DFT results

Crystal; Space group; Case; Theory; Remark; net magnetization [μ_B/atom]
InGaO2; I-4m2; -; DFT (r2SCAN); -; 0.00
LaAmS3; No. 62; -; DFT (r2SCAN); -; 1.20
Ti2MoAl; No. 123; -; DFT (r2SCAN); -; 0.00
PuZn2; No. 227; -; WC; -; 1.80
TmBi2O4Br; P4/mmm; +1.5% biaxial strain in the (001) plane, other dimensions held; DFT-PBEsol; -; 0.25
LiCu2P; No. 194; -; rev-vdW-DF2; -; 0.00
Y4IrTe2Se; No. 10; -; r2SCAN+rVV10; -; 0.00
Y6AlSi2; No. 71; -; DFT (r2SCAN); -; 0.03
Sc4FeSe; No. 62; -; DFT (r2SCAN); -; 0.00
Y4CoSi2; P-6; -; DFT (r2SCAN); the magnetic order is undecided; 0.17
CuFeSe2; No. 111; -; r2SCANh; in its own antiferromagnetic order; 0.00
Ba2MgMo4(P2O7)4; No. 1; -; r2SCAN+U; -; 0.14